First-principles data

With DFT-r2SCAN, we obtain for MoFe2 Laves phase a net moment per formula unit of 5.36 μB.

With DFT-r2SCAN, we obtain for cubic Ag6 Ba1 Sr12 (Im-3, No. 204) a total spin moment of 0.05 μB/formula unit.

Calculations on trigonal N1 Np2 O1 P1 (P3m1, No. 156) with DFT-r2SCAN yield a magnetic moment of 6.0 μB per formula unit.

Calculations on monoclinic Au6 Co1 Li1 Mn1 (Cm, No. 8) with DFT-r2SCAN (remark: another spin order may be lower) yield a total magnetic moment per formula unit of 6.55 μB.

Calculations on IrZn6 (Cmmm) with DFT-r2SCAN yield a net moment of 0.00 μB/formula unit.

Calculations on trigonal Fe2 Ni7 (P-31m, No. 162) with r2SCAN+rVV10 yield a total magnetic moment of 10.76 μB per formula unit.

Calculations on tetragonal Ba1 Ga1 La1 O4 (I4mm, No. 107) with DFT-r2SCAN yield a net magnetic moment of 0.00 μB/formula unit.

With DFT-r2SCAN, we obtain for Ho2Al3Si2 (C2/m) (remark: 4f moments left out) a magnetic moment of 0.00 μB/formula unit.

Calculations on rhombohedral chromic sulfate (R-3, No. 148) with vdW-DF3-opt2 (remark: in its own antiferromagnetic order) yield a total magnetic moment of 0.00 μB per formula unit.

With DFT-HSE06, we obtain for cubic C1 In1 Mn3 (Pm-3m, No. 221) (remark: other calculations of this phase find no net moment) a magnetic moment of 11.86 μB/formula unit.

Calculations on NaLa2Ni2N3 (I4/mmm) with DFT-r2SCAN yield a total spin moment of 0.00 μB per formula unit.

With DFT-r2SCAN, we obtain for orthorhombic aluminium oxyhydroxide (P212121, No. 19) a magnetic moment of 0.00 μB per formula unit.

With r2SCAN+rVV10, we obtain for monoclinic I2 Nb1 Te2 (C2/m, No. 12) a total magnetic moment per formula unit of 0.00 μB.

With DFT-r2SCAN, we obtain for tetragonal Co2 Cu1 Mn1 N1 (P4/mmm, No. 123) a total spin moment of 6.58 μB per formula unit.

Calculations on triclinic Fe1 Ge1 H6 O6 (P1, No. 1) with r2SCANh yield a magnetic moment per formula unit of 2.00 μB.

Calculations on monoclinic Li2 Mn3 O8 Sn1 (Cc, No. 9) with DFT-r2SCAN yield a magnetic moment of 0.00 μB per formula unit.